Simulation summary

InTeS (P21/c) | DFT (PBEsol) | unit-cell volume (12 atoms) 323.5 Å³
cubic ordered Al0.25In0.75Bi (P-43m) | SevenNet-l3i5 (machine-learned potential) | volume of the conventional unit cell 311.0 Å³ | number of atoms in the cell 8 | volume per atom 38.88 Å³
trigonal ordered Cd0.5Zn0.5Se (P3m1) | SevenNet-0+D3(BJ) (machine-learned potential) | unit cell volume 102.4 Å³ | number of atoms in the cell 4
1T-HfS2 (P-3m1) | r²SCAN+D3(BJ) | cell volume V 66.55 Å³ | number of formula units Z 1
beta-brass (CuZn) | OFR2 | cell volume V 24.46 Å³ | number of atoms in the cell 2
trigonal Sn2SbAuTe5 (P3m1) | DFT (LDA) | cell volume (9 atoms) 252.0 Å³
Ba4AlInSn2As2 (Pm) | optB88-vdW | volume of the conventional unit cell (10 atoms) 368.2 Å³ | volume per atom 36.82 Å³
hexagonal ordered Ga0.5Al0.5Te (P-6m2) | HSE06+D3 | volume of the conventional unit cell 250.3 Å³ | number of atoms in the cell 8
tetragonal CrNbO4 (I-4m2) | DFT (r2SCAN) | unit-cell volume 143.9 Å³ | number of formula units Z 2 | volume per atom 11.99 Å³
cubic BaSrAlNbO6 (F-43m) | PET-OMAD-S (machine-learned potential) | unit-cell volume (40 atoms) 485.9 Å³
orthorhombic Rb2MgHgCdTe4 (I222) | r²SCAN+rVV10 | cell volume V 1289 Å³ | number of atoms in the cell 36 | volume per atom 35.81 Å³
orthorhombic PbSnSeS (Pmc21) | r²SCAN+rVV10 | unit cell volume 211.7 Å³ | number of formula units Z 2
rhombohedral LaInO3 (R-3c) | DFT (LDA) | conventional cell volume (hexagonal axes, 30 atoms) 405.5 Å³
trigonal CdSiTeO6 (P-31c) | DFT (r2SCAN) | unit cell volume 204.8 Å³ | number of atoms in the cell 18
orthorhombic Ga6AlAsSb6 (Imm2) | DFT (r2SCAN) | cell volume V (28 atoms) 782.6 Å³ | volume per atom 27.95 Å³
tetragonal Pd12In3Sn (P4/mmm) | DFT (r2SCAN) | unit cell volume (Z = 1) 256.0 Å³